Simulation summary

Formula  Space group  Case  Functional  Remark  Result
cubic zirconium oxysulfide  -  V_{S}  r²SCAN with HSE06 band edges  further charges may be stable  ZPL for capture of a valence-band hole (initial charge state +1) 2.15 eV; relaxation energy for hole capture in charge state +1 0.65 eV; mean phonon energy ħω for hole capture at q = +1 42 meV; lower limit on the Huang–Rhys factor for hole capture by a center of charge +1 15.4; classical barrier height E_b for nonradiative h⁺ capture at q = +1 0.85 eV; PL peak position for radiative hole capture by the +1 charge state 1.49 eV
Lu2O2(O2)  C2/m  C_{O}, site multiplicity 4, Wyckoff letter i, coordinates 0.4, 0, 0.55  r²SCAN with HSE06 band edges  -  ZPL for capture of a valence-band hole (initial charge state -2) 3.18 eV; relaxation energy for hole capture in charge state -2 1.01 eV; mean phonon energy ħω for hole capture at q = -2 48 meV; lower limit on the Huang–Rhys factor for hole capture by a center of charge -2 21.3; classical barrier height E_b for nonradiative h⁺ capture at q = -2 1.16 eV; PL peak position for radiative hole capture by the -2 charge state 2.17 eV